DFT results

[r2SCAN] monoclinic SnSi₂O₆ (space group C2/c), at 600 K: frequency ω at which the normalized cumulative κL of 100 nm grains reaches 50% = 91 cm⁻¹, frequency ω at which the normalized cumulative κL of 100 nm grains reaches 90% = 411 cm⁻¹
[r2SCAN+U] orthorhombic manganese orthoborate (Mn₃(BO₃)₂) (space group Pnnm), at 300 K: frequency ω at which the normalized cumulative κL of 100 nm grains reaches 50% = 88 cm⁻¹, frequency ω at which the normalized cumulative κL of 100 nm grains reaches 90% = 230 cm⁻¹